Calculated properties

crystal  symmetry  experimental value  functional  incompressibility [GPa]
GdCuOSe  P4/nmm, tetragonal  -  r2SCAN  89
Mg2NCl  I-42d, tetragonal  -  r2SCAN  63
L12 ScIn3  -  -  PBEsol  65
bromargyrite (AgBr)  -  bulk modulus 40.5 GPa (rock salt, single crystal, 300 K, adiabatic, from single-crystal elastic constants, ultrasonic pulse)  PBEsol  53